Calculated properties

Compound & Space group & Theory & Formation energy per atom [eV per atom] \\
\hline
Y6Ba13F43 & #146 & r²SCAN & -4.27 \\
Eu3SbN & #221 & r2SCAN+rVV10 & -1.29 \\
Ti2PoO6 & C2 & r2SCANh & -2.59 \\
GaLaSr2S5 & #62 & r²SCAN & -1.91 \\